DFT results

orthorhombic La4AgN2 (Cmcm, orthorhombic) by r²SCAN → nearest neighbours (La–N) 2.51 Å, nearest neighbours (La–Ag) 3.04 Å
monoclinic K3Sr2PuO6 (C2/m, monoclinic) by r²SCAN+U → nearest neighbours (Pu–O) 2.17 Å, nearest neighbours (Sr–O) 2.53 Å, nearest neighbours (K–O) 2.73 Å
Y3Cu11 (Immm) by r²SCAN → nearest neighbours (Cu–Cu) 2.41 Å, nearest neighbours (Y–Cu) 2.84 Å
Cd3In (Pm-3m) by r²SCAN → nearest neighbours (Cd–Cd) 3.18 Å, nearest neighbours (Cd–In) 3.18 Å
BaGdCuO2(BO3) (P4bm) by r²SCAN → nearest neighbours (B–O) 1.38 Å, nearest neighbours (Cu–O) 1.92 Å, nearest neighbours (Gd–O) 2.43 Å, nearest neighbours (Ba–O) 2.77 Å
hexagonal YAu6Zn6 (P6/mmm, hexagonal) by r²SCAN → nearest neighbours (Zn–Zn) 2.65 Å, nearest neighbours (Au–Zn) 2.69 Å, nearest neighbours (Y–Au) 2.99 Å
Fe3Co4Ge (P4/mmm) by r²SCAN → nearest neighbours (Fe–Co) 2.45 Å, nearest neighbours (Co–Ge) 2.48 Å
tetragonal InAsO4 (I41/amd, tetragonal) by r²SCAN → nearest neighbours (As–O) 1.69 Å, nearest neighbours (In–O) 2.20 Å